{"compound": "Ni5Al6O14", "space_group": "No. 2", "method": "DFT (r2SCAN)", "bulk modulus [GPa]": 202}
{"compound": "Ba4GeBr4", "space_group": "No. 12", "method": "PET-MAD-S 1.6 (machine-learned potential)", "bulk modulus [GPa]": 16}
{"compound": "CaYIr2Ga", "space_group": "No. 44", "method": "DFT (r2SCAN)", "bulk modulus [GPa]": 117}
{"compound": "SrMg9Ag3", "space_group": "No. 12", "method": "DFT (r2SCAN)", "bulk modulus [GPa]": 46}
{"compound": "Sr5Pd2Ga", "space_group": "No. 140", "method": "DFT (r2SCAN)", "bulk modulus [GPa]": 30}
{"compound": "Sr2Ta2O5N", "space_group": "No. 123", "method": "DFT (r2SCAN)", "bulk modulus [GPa]": 206}
{"compound": "Mn2Co3Au3", "space_group": "Pmmm", "method": "DFT (r2SCAN)", "bulk modulus [GPa]": 143}
{"compound": "Zr6FeNi", "space_group": "I4/mmm", "method": "MACE-MPA-0 (machine-learned potential)", "bulk modulus [GPa]": 108}
{"compound": "La4Ni3Zn", "space_group": "No. 25", "method": "DFT (r2SCAN)", "bulk modulus [GPa]": 50}
{"compound": "Zn2Ti3O8", "space_group": "No. 64", "method": "DFT (r2SCAN)", "bulk modulus [GPa]": 138}
{"compound": "rhombohedral Ir3Te8", "method": "DFT (r2SCAN)", "bulk modulus [GPa]": 75}
{"compound": "Y3AgAu2", "space_group": "P4/mmm", "method": "DFT (r2SCAN)", "bulk modulus [GPa]": 87}
{"compound": "Fe2Co3Ni", "space_group": "No. 99", "method": "SevenNet-0 (machine-learned potential)", "bulk modulus [GPa]": 193}
{"compound": "CaYMg4", "space_group": "No. 216", "method": "DFT (r2SCAN)", "bulk modulus [GPa]": 38}
{"compound": "ScIn2YN4", "space_group": "C2/m", "method": "PET-OMat-S (machine-learned potential)", "bulk modulus [GPa]": 160}
{"compound": "CrTiN2", "space_group": "No. 141", "method": "DFT (r2SCAN)", "bulk modulus [GPa]": 276}